DFT results

crystal  space group  case  functional  volume [Å³ per atom]
monoclinic ordered K$_{0.25}$Na$_{0.25}$Li$_{0.5}$BeSb$_{0.5}$P$_{0.5}$  Cm, No. 8  -  PET-OMAD-S (machine-learned potential)  18.3
PtIn4  I4/mmm  -  r2SCAN meta-GGA  24.6
tetragonal Ca$_{4}$Li$_{2}$PNSe$_{2}$  I4/mmm, No. 139  -  r2SCAN meta-GGA  21.8
NiTi2O2(PO4)2  P21/c  -  r2SCAN+U  11.5
monoclinic Ag$_{2}$RhLa$_{8}$  C2/m, No. 12  -  r2SCAN meta-GGA  31.6
tetragonal Pa$_{4}$MgO$_{10}$  I4/m, No. 87  -  r2SCAN meta-GGA  12.9
monoclinic PtLaO$_{3}$  C2/m, No. 12  -  r2SCAN meta-GGA  13.6
infinite-layer CuBaO$_{2}$  -  -  r2SCAN+D3(BJ)  14.9
CsNa2Cu3As2  R-3m  -  r2SCAN meta-GGA  24.2
U2RuC2  I4/mmm  -  r2SCAN meta-GGA  14.9
GeV2O4(OH)2  Pnma  -  r2SCAN+U  9.7
Hf5N4  I4/m  no spin  r2SCAN meta-GGA  12.8
monoclinic Sn$_{2}$IrCoNb$_{2}$  Pm, No. 6  -  r2SCAN meta-GGA  18.7
cubic SnRuLa$_{3}$  Pm$\bar{3}$m, No. 221  at 4 GPa  HSE12s  30.0
TiMnO4  P21/c  -2% biaxial strain in the (001) plane  r2SCAN meta-GGA  9.6
tetragonal ordered In$_{0.8}$Ga$_{0.2}$As  I$\bar{4}$, No. 82  -  rev-vdW-DF2  28.4